DFT results

LDA gives Cd2Ta3 in P4/mbm a unit-cell volume of 182.6 Å³ and a number of atoms in the cell of 10.
PBE gives AgAl5Co in Cm a volume of the conventional unit cell of 214.7 Å³ and a number of formula units Z of 2.
r²SCAN predicts that B3Ga2P5 in Cm has a unit-cell volume of 293.8 Å³ and a number of formula units Z of 2.
r2SCAN+D3(BJ) predicts that Cl6Cu2V in R3 has a cell volume V (hexagonal axes, 27 atoms) of 566.0 Å³.
r2SCAN+rVV10 gives CsO3Sb in R-3 a cell volume (hexagonal axes) of 555.3 Å³ and a number of atoms in the cell of 30.
r²SCAN gives Fe3Si2Zr in Pmmn a volume of the unit cell of 491.4 Å³ and a number of atoms in the cell of 36.
HSEsol predicts that IrMoNbRu in Pmmm has a volume of the unit cell (4 atoms) of 58.80 Å³.
PBEsol gives WCoAl in P3112 a unit cell volume of 119.3 Å³ and a number of formula units Z of 3.
PET-MAD-S 1.6 (machine-learned potential) predicts that Ba2N4TiZr in P4mm has a unit cell volume of 137.1 Å³ and a number of formula units Z of 1.
r2SCAN+D3 gives M'-yttrium tantalate a volume of the unit cell of 145.8 Å³ and a number of formula units Z of 2.
BLYP gives FeH6Rb3 in Fm-3m a cell volume of 688.0 Å³, a number of formula units Z of 4 and a volume per atom of 17.20 Å³.
PET-OMat-S (machine-learned potential) gives In3Ni2 in P-3m1 a volume of the conventional unit cell (Z = 1) of 90.91 Å³ and a volume per atom of 18.18 Å³.
r²SCAN gives Ir2Mg8Pt in Immm a volume of the conventional unit cell (Z = 2) of 387.0 Å³.
r²SCAN predicts that CsCu3Ge3Sc12Te12 in P-62m has a conventional cell volume of 881.9 Å³, a number of formula units Z of 1 and a volume per atom of 28.45 Å³.
PBEsol predicts that AlAsSeZn in R3m has a conventional cell volume (hexagonal axes) of 270.9 Å³, a number of formula units Z of 3 and a volume per atom of 22.58 Å³.
PET-MAD-S 1.6 (machine-learned potential) predicts that F6LaNaTl2 in I4/m has a volume of the unit cell (20 atoms) of 364.7 Å³.
r²SCAN gives ZnGeF6 (zinc hexafluorogermanate) in R-3 a volume of the conventional unit cell (hexagonal axes) of 283.2 Å³ and a number of atoms in the cell of 24.
GFN1-xTB (tight binding) gives ordered In0.6Al0.4P0.8Sb0.2 in R3m a unit cell volume (hexagonal axes) of 735.8 Å³ and a number of atoms in the cell of 30.
r2SCAN+rVV10 gives TlCa2SbTe4 in Cmmm a conventional cell volume of 522.4 Å³ and a number of formula units Z of 2.
PBEsol gives L12 FePd3 a unit cell volume (Z = 1) of 55.97 Å³.
r2SCAN+rVV10 gives LaNbO4 (lanthanum niobate) in I41/amd a unit cell volume (24 atoms) of 392.6 Å³ and a volume per atom of 16.36 Å³.
PET-MAD-S 1.6 (machine-learned potential) predicts that TaB2 (tantalum diboride) in I41/amd has a cell volume V of 109.1 Å³ and a number of formula units Z of 4.
PBE gives LiSbF6 (lithium hexafluoroantimonate) in P42/m a cell volume of 277.6 Å³ and a number of atoms in the cell of 16.
rigid-ion Morse (force field) predicts that O9Sn2Sr3Ti in P-3m1 has a volume of the conventional unit cell (Z = 1) of 194.6 Å³.